{"compound": "Mg₃VO₄", "space_group": "P2/c", "method": "r²SCAN+U shifted to the HSE06 gap", "n(0)": 1.84, "electronic dielectric constant": 3.38, "n(589 nm)": 1.87, "long-wavelength birefringence": 0.046, "birefringence at 589 nm": 0.057, "Abbe number": 42}
{"compound": "La₂Ga₄O₉", "space_group": "Pbam", "method": "r²SCAN shifted to the HSE06 gap", "n(0)": 1.91, "electronic dielectric constant": 3.64, "n(589 nm)": 1.94, "long-wavelength birefringence": 0.041, "birefringence at 589 nm": 0.044, "Abbe number": 38}
{"compound": "RbAlBr₆", "space_group": "P1", "method": "r²SCAN+rVV10 shifted to the HSE06 gap", "n(0)": 1.91, "electronic dielectric constant": 3.64, "n(589 nm)": 2.03, "long-wavelength birefringence": 0.606, "birefringence at 589 nm": 0.843, "direct absorption edge (α = 1 μm⁻¹) [eV]": 3.35}
{"compound": "C₂₈H₁₈N₆O₁₀Zn₂", "space_group": "P-1", "method": "r²SCAN+rVV10 shifted to the HSE06 gap", "n(0)": 1.80, "electronic dielectric constant": 3.24, "n(589 nm)": 1.85, "long-wavelength birefringence": 0.257, "birefringence at 589 nm": 0.288, "Abbe number": 20}
{"compound": "SrCeBr₆", "space_group": "C2/m", "method": "r²SCAN+rVV10 shifted to the HSE06 gap", "n(0)": 1.94, "electronic dielectric constant": 3.76, "n(589 nm)": 2.10, "long-wavelength birefringence": 0.028, "birefringence at 589 nm": 0.053, "direct absorption edge (α = 1 μm⁻¹) [eV]": 2.56}
{"compound": "Ba₂CaCr₂F₁₄", "space_group": "P2/c", "method": "r²SCAN+U shifted to the HSE06 gap", "n(0)": 1.57, "electronic dielectric constant": 2.47, "n(589 nm)": 1.60, "long-wavelength birefringence": 0.056, "birefringence at 589 nm": 0.066, "Abbe number": 25}
{"compound": "Ac₃CoO₆", "space_group": "Cmc2₁", "method": "r²SCAN+U shifted to the HSE06 gap", "n(0)": 1.97, "electronic dielectric constant": 3.87, "n(589 nm)": 2.02, "long-wavelength birefringence": 0.062, "birefringence at 589 nm": 0.077, "Abbe number": 25}
{"compound": "Cs₃Y₂USe₆", "space_group": "C2/m", "method": "r²SCAN+rVV10 shifted to the HSE06 gap", "n(0)": 2.34, "electronic dielectric constant": 5.47, "n(589 nm)": 2.13, "long-wavelength birefringence": 0.174, "birefringence at 589 nm": 0.099, "direct absorption edge (α = 1 μm⁻¹) [eV]": 1.25}